At the DFT-r2SCAN level, orthorhombic Sc3AlIn2F14 (space group Imm2, #44) shows a unit cell volume of 545.1 Å³ and a number of atoms in the cell of 40. According to MACE-MPA-0 (machine-learned potential), cubic LiCNi3 (space group Pm-3m, #221) has a unit cell volume (Z = 1) of 52.98 Å³. At the DFT-PBEsol level, monoclinic ordered Ga0.5Al0.5As0.25Sb0.75 (space group C2, #5) shows a unit cell volume of 437.0 Å³ and a number of atoms in the cell of 16. According to PBE+U, monoclinic BaNiCrF7 (space group C2, #5) has a unit cell volume (Z = 4) of 542.8 Å³. According to DFT-r2SCAN, orthorhombic CdGePBi (space group I212121, #24) has a unit cell volume (Z = 4) of 446.5 Å³. According to Stillinger-Weber (force field), orthorhombic Zn2Cd4SeTe5 (space group Pmm2, #25) has a unit cell volume (Z = 1) of 371.4 Å³. According to DFT-r2SCAN, Ti2PtCuAl2 (space group P-6m2) has a unit cell volume of 89.67 Å³ and a number of formula units Z of 1. At the r2SCAN+U+rVV10 level, monoclinic CoSnF4 (space group C2/c, #15) shows a unit cell volume of 314.6 Å³ and a number of formula units Z of 4. According to r2SCAN+SOC, orthorhombic HfZr3CN2 (space group Imm2, #44) has a unit cell volume of 196.6 Å³ and a number of atoms in the cell of 14. According to PET-OMat-S (machine-learned potential), orthorhombic Fe9Al2Ga (space group Immm, #71) has a unit cell volume of 282.8 Å³, a number of formula units Z of 2 and a volume per atom of 11.78 Å³. According to MS-PBEl, triclinic Ta2W2Ru (space group P-1, #2) has a unit cell volume of 80.11 Å³ and a number of formula units Z of 1. According to DFT-r2SCAN, Co3TeO6 (space group R3) (remark: not the ground state) has a unit cell volume (hexagonal axes, 30 atoms) of 320.2 Å³.